Simulation summary

At the TM level, AlAs in P4₂/mnm, No. 136 shows a volume of the conventional unit cell of 189.5 Å³, a number of formula units Z of 4 and a volume per atom of 23.69 Å³.
According to PET-OMAD-S+D3(BJ) (machine-learned potential), Ca2MgAsSb in Cmc21 has a unit-cell volume (20 atoms) of 514.0 Å³.
At the r2SCAN+U level, CrO in P4₂/mmc, No. 131 shows a unit cell volume of 47.04 Å³ and a number of formula units Z of 2.
At the r2SCAN+rVV10 level, CrNiO₅V in C2/c, No. 15 shows a cell volume V of 367.4 Å³, a number of atoms in the cell of 32 and a volume per atom of 11.48 Å³.
According to r2SCAN+rVV10, Cs2TaI2Cl4 in I4/mmm has a conventional cell volume of 617.2 Å³, a number of atoms in the cell of 18 and a volume per atom of 34.29 Å³.
At the DFT-r2SCAN level, BaHfKO₆Ta in P4/nmm, No. 129 shows a unit cell volume (Z = 2) of 274.4 Å³.
According to DFT-r2SCAN, OZn₃ in Pmc2₁, No. 26 has a unit cell volume of 961.2 Å³ and a number of formula units Z of 18.
At the DFT-r2SCAN level, Sr3BiRhO6 in R-3c shows a volume of the unit cell (hexagonal axes) of 964.9 Å³ and a number of atoms in the cell of 66.
At the DFT-PBE level, AgPt₃ in Cmmm, No. 65 shows a unit cell volume (8 atoms) of 127.4 Å³ and a volume per atom of 15.93 Å³.
At the r2SCAN+rVV10 level, Bi₅Ta₃ in P2₁/m, No. 11 shows a volume of the unit cell of 2287 Å³ and a number of atoms in the cell of 80.
At the DFT-r2SCAN level, GeIrO₃ in Pm, No. 6 shows a cell volume V (80 atoms) of 824.8 Å³.
According to DFT-r2SCAN, MgS in P4̄3m, No. 215 has a unit cell volume of 206.7 Å³ and a number of atoms in the cell of 8.